{"compound": "Sc₃AgO", "space_group": "I4/mcm, No. 140", "method": "r²SCAN", "formation energy [eV per atom]": -1.48}
{"compound": "CsNaAs₃", "space_group": "Fmmm, No. 69", "method": "r²SCAN+rVV10", "formation energy [eV per atom]": -0.45}
{"compound": "SrHTe", "space_group": "R3m, No. 160", "method": "r²SCAN+rVV10", "formation energy [eV per atom]": -1.31}
{"compound": "Hf₄NbRhBi₂", "space_group": "I4/mcm, No. 140", "method": "r²SCAN+rVV10", "formation energy [eV per atom]": -0.36}
{"compound": "Na6MgF8", "space_group": "Fm-3m", "method": "r²SCAN", "formation energy [eV per atom]": -3.13}
{"compound": "V6PtZn", "space_group": "Pm-3", "method": "MS-PBEl", "formation energy [eV per atom]": -0.28}
{"compound": "LiInO2", "space_group": "Pnma", "method": "r²SCAN+rVV10", "formation energy [eV per atom]": -2.00}
{"compound": "L12 CoNi₃", "space_group": "Pm3̄m, No. 221", "method": "r²SCAN", "formation energy [eV per atom]": 0.02}
{"compound": "Ce₂TeF₄", "space_group": "R3̄m, No. 166", "method": "r²SCAN+U", "formation energy [eV per atom]": -3.86}
{"compound": "Zr₆Ir₇Al₁₆", "space_group": "Fm3̄m, No. 225", "method": "r²SCAN", "formation energy [eV per atom]": -0.94}
{"compound": "Pt₄InSn₇", "space_group": "P4̄3m, No. 215", "method": "r²SCAN", "formation energy [eV per atom]": -0.48}
{"compound": "CuZn₂InS₄", "space_group": "Pmn2₁, No. 31", "method": "r²SCAN", "formation energy [eV per atom]": -0.80}